First-principles data

MgInGa$_2$ in P4/mmm | DFT (r2SCAN) | volume per atom 20.1 Å³ per atom
BeB$_2$O$_4$ in Cc | DFT (r2SCAN) | volume per atom 7.1 Å³ per atom
ThI2Br2 in C2/m | r2SCAN+rVV10 | volume per atom 39.5 Å³ per atom
Y3Ni2Ge4 in C2/m | DFT (r2SCAN) | volume per atom 18.8 Å³ per atom